DFT results

Within r²SCAN, orthorhombic NbP2O7 (Pca21) is found to have a ΔE_hull of 31 meV/atom, a cohesive energy of 5.78 eV/atom and a calculated density of 3.05 g/cm³.
Within HSE06 with spin–orbit coupling, hole carriers in trigonal LiSrAlF6 (P-31c) (remark: The holes are so heavy that they may hop rather than move in bands, which the calculation assumes) is found to have a Seebeck coefficient at 900 K and a carrier concentration of 1e+18 cm⁻³ of 966 μV K⁻¹, a Seebeck coefficient at 900 K and a carrier concentration of 1e+19 cm⁻³ of 769 μV K⁻¹, a Seebeck coefficient at 900 K and a carrier concentration of 1e+20 cm⁻³ of 570 μV K⁻¹ and a Seebeck coefficient at 900 K and a carrier concentration of 1e+21 cm⁻³ of 372 μV K⁻¹.